Calculated properties

Compound	Space group	Functional	Result
TaNb2Mn	I4/mmm	r²SCAN	DOS at the Fermi level (SOC included) 0.67 per eV per atom; cohesion energy calculated with SO coupling 5.83 eV atom⁻¹
Sc2AsTe	P63/mmc	r²SCAN	DOS at the Fermi level (SOC included) 0.54 per eV per atom
orthorhombic CaMg₅Sn₆	Immm	r²SCAN	DOS at the Fermi level (SOC included) 0.39 per eV per atom
Pd5Pt5Al2	C2/m	r²SCAN	DOS at the Fermi level (SOC included) 0.72 per eV per atom